r2SCAN run on Mn3FeSi4 in #146 finished: ΔEf = -0.32 eV per atom